Calculated properties

| formula | space group | theory | unit-cell volume [Å³] | number of formula units Z |
|---|---|---|---|---|
| TcRhGeAs | P21/m | r2SCAN meta-GGA | 122.5 | 2 |